Computed values

r2SCAN meta-GGA predicts that tetragonal Mg$_{3}$Rh$_{5}$Si$_{2}$ [P4/mbm, no. 127] has a Re(ε) at 633 nm of -3.7 and a dielectric loss factor ε″ at 633 nm wavelength of 17.

r2SCAN meta-GGA gives tetragonal Ca$_{2}$Ir$_{3}$ZnGe$_{4}$ [P-4m2, no. 115] a Re(ε) at 633 nm of -10 and a dielectric loss factor ε″ at 633 nm wavelength of 9.5.